Calculated properties

Task: estimate the DFT-PBEsol result for TaTiGe [P-62m].
Answer: frequency of the lowest Γ-point optical mode (negative values denote imaginary frequencies) 87.34 cm-1

Task: estimate the DFT-r2SCAN result for Ca2MnGa3 [P63/mmc].
Answer: net magnetic moment μ 0.0 Bohr magnetons per atom